{"compound": "KBeP", "space_group": "C2/m, No. 12", "method": "r2SCAN", "unit cell volume [Å³]": 272.0, "number of formula units Z": 4}
{"compound": "CaCoTa2N4", "space_group": "Cmcm, No. 63", "method": "r2SCAN", "unit cell volume [Å³]": 356.2, "number of atoms in the cell": 32, "volume per atom [Å³]": 11.13}